Crystal	Symmetry	Functional	Result
TaSe2	P-6m2	r²SCAN+rVV10	cell volume V (Z = 4) 267.5 Å³; volume per atom 22.29 Å³
trigonal YMg4Al7C8	P3m1	HSE06	cell volume V 239.2 Å³; number of formula units Z 1
triclinic AgLiCdSiSe3S	P1	PET-OMAD-S+D3(BJ) (machine-learned potential)	cell volume V 178.2 Å³; number of atoms in the cell 8; volume per atom 22.27 Å³
tetragonal Pd12CuIn3	P4/mmm	r2SCAN	cell volume V (16 atoms) 248.3 Å³; volume per atom 15.52 Å³
Cd2Ta2O7	Fd-3m	MACE-MPA-0 (machine-learned potential)	cell volume V (Z = 8) 1167 Å³
tetragonal Li2CaCr2F8	P422	r²SCAN+U	cell volume V (Z = 1) 153.0 Å³
M-YTaO4	-	PBEsol	cell volume V (Z = 4) 289.8 Å³
monoclinic MgPb2SnS4	P2/m	r²SCAN+rVV10	cell volume V 188.3 Å³; number of formula units Z 1
VFe2Si	Fm-3m	SCAN	cell volume V 172.8 Å³; number of atoms in the cell 16; volume per atom 10.80 Å³
trigonal Cd2Hg2SSe3	P3m1	MACE-MPA-0 (machine-learned potential)	cell volume V 237.3 Å³; number of formula units Z 1
tetragonal Ba2Pt4CuSn	I-42m	r2SCAN	cell volume V (Z = 2) 366.9 Å³
hexagonal La2RuAl3	P63/mmc	r2SCAN	cell volume V (Z = 2) 253.9 Å³; volume per atom 21.16 Å³
Pd4Sb	P-1	r2SCAN	cell volume V 161.3 Å³; number of atoms in the cell 10
hcp Ti	-	revPBE	cell volume V 35.52 Å³; number of atoms in the cell 2
beta-LiPb	-	PBE	cell volume V 45.29 Å³; number of formula units Z 1
ZnGa2SiAs4	I-42m	r2SCAN	cell volume V 353.6 Å³; number of formula units Z 2
rhombohedral KSmS2	R-3m	HSE06	cell volume V (hexagonal axes) 325.1 Å³; number of atoms in the cell 12
tetragonal ordered In0.75Ga0.25N	P-4m2	PBEsol	cell volume V (8 atoms) 115.1 Å³
cubic Sc3ZnN	Pm-3m	r2SCAN	cell volume V (5 atoms) 84.40 Å³; volume per atom 16.88 Å³
monoclinic NaCoTaO4	P21/c	r²SCAN+U	cell volume V (56 atoms) 627.2 Å³; volume per atom 11.20 Å³
monoclinic ScZr2O5Br	P21/m	r²SCAN+D4	cell volume V 255.8 Å³; number of atoms in the cell 18; volume per atom 14.21 Å³
tetragonal KCo2S2	I4/mmm	r2SCAN	cell volume V (Z = 2) 184.5 Å³; volume per atom 18.45 Å³
monoclinic GeSb3Te6	P21/m	r²SCAN+rVV10	cell volume V (20 atoms) 655.4 Å³; volume per atom 32.77 Å³
trigonal Cs2HfF6	P-3m1	r2SCAN	cell volume V 175.9 Å³; number of atoms in the cell 9
YAl3Ga2N6	P3m1	PBEsol	cell volume V 115.7 Å³; number of formula units Z 1
2H-VSe2	P63/mmc	r²SCAN+rVV10	cell volume V 123.7 Å³; number of formula units Z 2
monoclinic PbZnSn2SeS3	Cm	PBEsol	cell volume V (Z = 2) 375.8 Å³; volume per atom 23.48 Å³
rhombohedral PbCdI4	R-3m	r²SCAN+rVV10	cell volume V (hexagonal axes, 18 atoms) 699.4 Å³
hexagonal NbRu4MoC6	P-6m2	PBEsol	cell volume V (Z = 1) 119.3 Å³; volume per atom 9.943 Å³
monoclinic Rb3La2NpS6	C2/m	r²SCAN+rVV10	cell volume V (24 atoms) 715.4 Å³; volume per atom 29.81 Å³
monoclinic Cd5ZnTe6	C2/m	r2SCAN	cell volume V (24 atoms) 685.2 Å³
KInI2	R3m	PBEsol	cell volume V (hexagonal axes) 502.5 Å³; number of formula units Z 3